First-principles data

crystal	symmetry	functional	result
CuMg2AlS4	I-4, No. 82	PET-OMAD-S (machine-learned potential)	unit-cell volume 323.0 Å³; number of atoms in the cell 16
Mg2Y3In	P-3m1, No. 164	LDA	unit-cell volume (Z = 1) 150.2 Å³
Ga6Ge5	R-3c, No. 167	r2SCAN	unit-cell volume (hexagonal axes) 1327 Å³; number of atoms in the cell 66
ZrHf2SeS5	Cm, No. 8	r²SCAN+rVV10	unit-cell volume (18 atoms) 414.2 Å³; volume per atom 23.01 Å³
TiTaAl4	Amm2, No. 38	LDA	unit-cell volume (12 atoms) 183.9 Å³
FrK3Br4	Cmmm, No. 65	HSE06	unit-cell volume 657.2 Å³; number of formula units Z 2
NbP2S8	P-4n2	HSE06	unit-cell volume (44 atoms) 1155 Å³
sodalite-type LaB3C3	-	r2SCAN	unit-cell volume 118.6 Å³; number of formula units Z 2